LaScCu2Ge2 (P-3m1) by r2SCAN -> unit cell volume (6 atoms) 113.8 Å³